formula & symmetry & functional & result \\
\hline
Pd$_{8}$Cu$_{2}$Sn intermetallic & No. 12 & r2SCAN & mean Bader basin volume (Pd) 15.6 Å³; mean Bader basin volume (Cu) 11.4 Å³; mean Bader basin volume (Sn) 14.8 Å³ \\
TiRhIn & P-62m & r2SCAN & mean Bader basin volume (Ti) 11.1 Å³; mean Bader basin volume (Rh) 21.1 Å³; mean Bader basin volume (In) 18.4 Å³ \\